Calculations on Ni3In [Pm-3m] with r²SCAN yield a net magnetic moment of 0.94 μB/formula unit.

With r²SCAN, we obtain for the Pd-Bi compound PdBi [Cmcm] a net magnetic moment of 0.00 μB/formula unit.

With r²SCAN, we obtain for ErFe2Al [P63/mmc] (remark: 4f moments left out) a net magnetic moment of 0.00 μB/formula unit.

With mBJ, we obtain for Ba3HfTiMnO9 [P3m1] (remark: another spin order may be lower) a net magnetic moment of 3.0 μB/formula unit.

Calculations on L21 NdAu2In with r2SCAN+rVV10 (remark: 4f moments left out) yield a net magnetic moment of 0.00 μB/formula unit.

Calculations on potassium calcium fluoride (KCaF3) [R-3c] with r2SCAN0 yield a net magnetic moment of 0.00 μB/formula unit.

With r²SCAN, we obtain for GdGe39SbSe32S7 [P1] (remark: the magnetic order is undecided) a net magnetic moment of 7.00 μB/formula unit.

With HSEsol, we obtain for KAg2SbS4 [I-42m] a net magnetic moment of 0.00 μB/formula unit.

With r²SCAN, we obtain for CoFe2Se4 (cobalt iron selenide) [C2/m] a net magnetic moment of 1.02 μB/formula unit.

Calculations on Ca2Pd6Si (calcium palladium silicide) [R-3m] with LDA yield a net magnetic moment of 0.00 μB/formula unit.

Calculations on NiRh7S12 (nickel rhodium sulfide) [P1] with r²SCAN (remark: the magnetic order is undecided) yield a net magnetic moment of 1.01 μB/formula unit.

With r²SCAN, we obtain for Tl2CaPb2Cu2O8 [I4/mmm] a net magnetic moment of 0.00 μB/formula unit.

With r2SCAN+rVV10, we obtain for Be7SnTe8 [P3m1] a net magnetic moment of 0.00 μB/formula unit.

With r2SCAN+rVV10, we obtain for SiBCP [R3m] a net magnetic moment of 0.00 μB/formula unit.

Calculations on Li4H3(OH) [R3m] with r2SCAN+rVV10 yield a net magnetic moment of 0.00 μB/formula unit.

With PBE, we obtain for NbSeS [P-3m1] a net magnetic moment of 0.11 μB/formula unit.

Calculations on the La-Fe-Co-Cu compound La2Fe2Co12Cu3 [R3m] with r²SCAN yield a net magnetic moment of 24.84 μB/formula unit.

Calculations on clinopyroxene CaZnGe2O6 [C2/c] with r²SCAN yield a net magnetic moment of 0.00 μB/formula unit.

With r²SCAN, we obtain for Bi4ZrTi2O12 (bismuth zirconium titanium oxide) [Aea2] a net magnetic moment of 0.00 μB/formula unit.

With r²SCAN, we obtain for CoIr3Si2 (cobalt iridium silicide) [Pmc21] a net magnetic moment of 0.00 μB/formula unit.

With r²SCAN, we obtain for Fe2Co4SiGe3 [Pmm2] (remark: another spin order may be lower) a net magnetic moment of 6.39 μB/formula unit.

Calculations on Pt2GaSb (platinum gallium antimonide) [P-6m2] with r²SCAN yield a net magnetic moment of 0.00 μB/formula unit.

Calculations on the Cr-Pt-Cu compound CrPt2Cu [P4/mmm] with HSE06 yield a net magnetic moment of 0.00 μB/formula unit.

Calculations on brunogeierite (iron orthogermanate) with PBEsol (remark: other calculations of this phase find no net moment) yield a net magnetic moment of 8.00 μB/formula unit.